{"compound": "Cu3 Mn1 S2 Te2", "space_group": "Cmm2", "method": "r2SCAN meta-GGA", "ωp [eV]": 2.06, "√⟨v_F²⟩ [×10⁵ m/s]": 3.19, "ρλ [×10⁻¹⁶ Ω m²]": 40.0, "minimum plasma frequency [eV]": 1.56, "maximum plasma energy ħω_p [eV]": 2.77, "product of resistivity and electron mean free path along the most favourable axis [×10⁻¹⁶ Ω m²]": 24.0}
{"compound": "Al2 Ir2 Rh1 Sn1 Y3", "space_group": "Amm2", "method": "r2SCAN meta-GGA", "ωp [eV]": 3.39, "√⟨v_F²⟩ [×10⁵ m/s]": 3.95, "ρλ [×10⁻¹⁶ Ω m²]": 17.9, "minimum plasma frequency [eV]": 2.31, "maximum plasma energy ħω_p [eV]": 4.79, "product of resistivity and electron mean free path along the most favourable axis [×10⁻¹⁶ Ω m²]": 8.89}
{"compound": "Co6 Ga1 V1", "space_group": "P4/mmm", "method": "r2SCAN meta-GGA", "ωp [eV]": 3.69, "√⟨v_F²⟩ [×10⁵ m/s]": 2.67, "ρλ [×10⁻¹⁶ Ω m²]": 11.2, "minimum plasma frequency [eV]": 3.37, "maximum plasma energy ħω_p [eV]": 3.84, "product of resistivity and electron mean free path along the most favourable axis [×10⁻¹⁶ Ω m²]": 10.4}
{"compound": "Pt1 Rh1 Sr6", "space_group": "P-31c", "method": "r2SCAN meta-GGA", "ωp [eV]": 1.96, "√⟨v_F²⟩ [×10⁵ m/s]": 3.15, "ρλ [×10⁻¹⁶ Ω m²]": 42.7, "minimum plasma frequency [eV]": 1.86, "maximum plasma energy ħω_p [eV]": 2.15, "product of resistivity and electron mean free path along the most favourable axis [×10⁻¹⁶ Ω m²]": 34.8}